We ran GGA-PBEsol on Zn3Ga (R-3m, No. 166) and found that its resistivity from phonons at 300 K (in the basal plane) is 6.118 μΩ cm, its resistivity from phonons at 300 K (along c) is 8.937 μΩ cm, its electron-phonon coupling constant λ is 0.663 and its electrons' mean free path at 300 K is 10.15 nm. As measured, Ti2AlN (P63/mmc) has a resistivity of 25 μΩ cm (300 K, residual resistivity ratio 8.6) and a resistivity of 25 μΩ cm (MAX phase, 300 K, residual resistivity ratio 8.5). We ran r²SCAN on Ti2AlN MAX phase and found that its resistivity from phonons at 300 K (in the basal plane) is 16.14 μΩ cm, its resistivity from phonons at 300 K (along c) is 24.25 μΩ cm, its electron-phonon coupling constant λ is 0.280 and its electrons' mean free path at 300 K is 8.155 nm. We ran r²SCAN on Mg2LaInSi (I4mm, No. 107) and found that its resistivity from phonons at 300 K (in the basal plane) is 79.42 μΩ cm, its resistivity from phonons at 300 K (along c) is 46.94 μΩ cm, its electron-phonon coupling constant λ is 0.723 and its electrons' mean free path at 300 K is 3.474 nm. We ran r²SCAN on LaPt2Ag3 (P6/mmm, No. 191) and found that its resistivity from phonons at 300 K (in the basal plane) is 24.63 μΩ cm, its resistivity from phonons at 300 K (along c) is 5.422 μΩ cm, its electron-phonon coupling constant λ is 0.210 and its electrons' mean free path at 300 K is 17.97 nm. When Mo2W5 (R-3m, No. 166) (on the lattice of Ti2W5) is calculated with r²SCAN, the resistivity from phonons at 300 K (in the basal plane) is 6.018 μΩ cm, the resistivity from phonons at 300 K (along c) is 5.498 μΩ cm, the electron-phonon coupling constant λ is 0.288 and the electrons' mean free path at 300 K is 16.29 nm. We ran r²SCAN on PtCu (P4mm, No. 99) and found that its resistivity from phonons at 300 K (in the basal plane) is 5.267 μΩ cm, its resistivity from phonons at 300 K (along c) is 8.332 μΩ cm, its electron-phonon coupling constant λ is 0.221 and its electrons' mean free path at 300 K is 16.05 nm. When W2TiAl (P42/mmc) is calculated with r²SCAN, the resistivity from phonons at 300 K (in the basal plane) is 126.3 μΩ cm, the resistivity from phonons at 300 K (along c) is 44.97 μΩ cm, the electron-phonon coupling constant λ is 1.088 and the electrons' mean free path at 300 K is 1.546 nm. We ran r²SCAN on TaAgCo2 (P4/mmm, No. 123) and found that its resistivity from phonons at 300 K (in the basal plane) is 14.15 μΩ cm, its resistivity from phonons at 300 K (along c) is 17.69 μΩ cm, its electron-phonon coupling constant λ is 0.070 and its electrons' mean free path at 300 K is 25.57 nm. When Ti2VMo2 (R-3m, No. 166) is calculated with r²SCAN, the resistivity from phonons at 300 K (in the basal plane) is 57.79 μΩ cm, the resistivity from phonons at 300 K (along c) is 52.72 μΩ cm, the electron-phonon coupling constant λ is 1.034 and the electrons' mean free path at 300 K is 1.653 nm. We ran r²SCAN on ScZrRh6 (P4/mmm, No. 123) and found that its resistivity from phonons at 300 K (in the basal plane) is 14.70 μΩ cm, its resistivity from phonons at 300 K (along c) is 14.81 μΩ cm, its electron-phonon coupling constant λ is 0.405 and its electrons' mean free path at 300 K is 6.314 nm. We ran r²SCAN on Pt2ZnCu5 (I4/mmm, No. 139) and found that its resistivity from phonons at 300 K (in the basal plane) is 3.378 μΩ cm, its resistivity from phonons at 300 K (along c) is 4.179 μΩ cm, its electron-phonon coupling constant λ is 0.106 and its electrons' mean free path at 300 K is 37.68 nm. When V3WAl2C2 (P3m1, No. 156) is calculated with r²SCAN, the resistivity from phonons at 300 K (in the basal plane) is 14.93 μΩ cm and the electrons' mean free path at 300 K is 6.827 nm. When Lu2NS (P63/mmc) is calculated with r²SCAN, the resistivity from phonons at 300 K (in the basal plane) is 23.93 μΩ cm, the resistivity from phonons at 300 K (along c) is 127.3 μΩ cm, the electron-phonon coupling constant λ is 0.547 and the electrons' mean free path at 300 K is 5.305 nm.